In the lab, BaMgF4 (Cmc21) shows a bulk modulus of 60.65 GPa (orthorhombic, 293 K, adiabatic, Hill average of measured single-crystal constants, ultrasonic pulse). At the HSE06+D3 level, barium magnesium tetrafluoride in #36 shows a B_0 of 63 GPa.
According to r2SCAN+rVV10, TlSr4O5 in #87 has a B_0 of 96 GPa.
According to GGA-PBEsol, CsRb3HFBr2 in #6 has a B_0 of 11 GPa.
According to r²SCAN, IrSe2 in Pnma has a B_0 of 117 GPa.
At the r²SCAN level, HfFe4Ge6 in #121 shows a B_0 of 124 GPa.
At the r²SCAN level, ErCuSi in #194 shows a B_0 of 105 GPa.
At the rVV10, under hydrostatic pressure level, xenotime terbium(III) phosphate shows a B_0 of 142 GPa.
According to r²SCAN, Ti4AlGe7 in I-4m2 has a B_0 of 119 GPa.
At the PET-OMat-S (machine-learned potential) level, HfTa5W6 in #71 shows a B_0 of 220 GPa.
At the r²SCAN level, Dy2AlGe in #38 shows a B_0 of 79 GPa.
According to r²SCAN, Ba4Ag2Ga in #166 has a B_0 of 20 GPa.
According to MACE-MPA-0 (machine-learned potential), YLu in P-3m1 (2 + 2 superlattice) has a B_0 of 50 GPa.
Experiment gives CdSe (P63mc) a bulk modulus of 53 GPa. According to r²SCAN, zinc-blende cadmium(II) selenide has a B_0 of 52 GPa.
At the r2SCAN+rVV10 level, RbSc4TiB8O2 in R-3m shows a B_0 of 176 GPa.
According to r²SCAN, ordered Sr0.75Ca0.25S in #65 has a B_0 of 54 GPa.
According to r²SCAN, NdMgGa in #189 has a B_0 of 59 GPa.